rhombohedral Mg16 Mn1 O48 Sn15 (R3, #146) | r2SCANh (remark: the magnetic order is undecided) | largest atomic magnetic moment: 2.61 μB | magnetic polarization J: 0.04 T
triclinic C6H18Cl2N2O2 (P-1, #2) | r2SCAN+rVV10 | average atomic basin volume of carbon from Bader analysis: 7.6 Å3 | average atomic basin volume of hydrogen from Bader analysis: 4.8 Å3 | average atomic basin volume of oxygen from Bader analysis: 16.2 Å3 | average atomic basin volume of nitrogen from Bader analysis: 10.5 Å3 | average atomic basin volume of chlorine from Bader analysis: 35.1 Å3
monoclinic Ag1 Br4 K1 Mg1 (P2_1/m, #11) | r2SCAN + spin-orbit coupling | r2SCAN E_g w/ SOC: 3.48 eV
Sr4GeTeI2 (P2/m) | PBEsol (remark: without LO-TO splitting) | highest-frequency Γ mode without LO–TO splitting: 162 1/cm
Y4Rh2IrCu (P4/mmm) | r2SCAN | bandwidth of hyperbolic dispersion: 0.00 eV | absorptive part ε_2 of the interband dielectric function averaged from 800 to 2500 nm: 34
rhombohedral Hg3 Mg2 S1 Se4 (R3m, #160) | HSE12s | calculated direct band gap: 0.853 eV
trigonal Ba10 O31 Ru6 (P31m, #157) | r2SCAN | volume per atom: 17.1 Å3/atom
cubic Np1 O6 Rb2 Zr1 (Fm-3m, #225) | r2SCAN+U | modulus of the Np atomic spin moment with SO coupling: 0.99 μB
tetragonal Al5 Rh4 Ru1 (P4/mmm, #123) | r2SCAN | G: 123 GPa | E-modulus: 311 GPa | Poisson's ratio ν: 0.26 | calculated density: 8.15 g/cm3 | K: 216 GPa | universal anisotropy factor A_U: 0.01
CaTiN2 (Pmmn) | r2SCAN | average energy of the polar longitudinal-optic modes: 66 meV
triclinic K1 O8 Os2 (P-1, #2) | r2SCAN+rVV10 | μ_Os: 0.16 μB
hexagonal Al2 La1 Pt3 (P6/mmm, #191) | r2SCAN | volume per atom: 18.1 Å3/atom
α-BiFeO3, strained +5.4% in shear between [0001] and [11-20] | LC-ωPBE | magnetization M: 0.00 Bohr magnetons per atom; vs experiment: BiFeO3 (perovskite): saturation moment per atom 0.01 μB (in a saturating field, 5 K, weak ferromagnetism of canted antiferromagnet, epitaxial film, SQUID magnetometry)
tetragonal Hg4 S1 Te3 (P-4m2, #115) | r2SCAN+rVV10 | average Hg Bader charge: 0.27 e | average Te Bader charge: -0.16 e | average S Bader charge: -0.61 e
monoclinic Br6 Ca1 Pb1 Tl2 (P2_1/c, #14) | r2SCAN+rVV10 | occupation n_6s per Tl atom: 2.0 | occupied Tl 6s band center relative to the valence band maximum: -3.23 eV | occupation n_6p per Tl atom: 0.8 | occupation n_6s per Pb atom: 2.0 | occupied Pb 6s band center relative to the valence band maximum: -6.31 eV | occupation n_6p per Pb atom: 1.3
BaRh3P2 (C2/m) | r2SCAN | volume-normalised absorption cross-section of a small spherical particle in water over 400–700 nm: 18 μm²/μm³ | volume-normalised absorption cross-section of a small spherical particle in water over 700–1350 nm: 5.6 μm²/μm³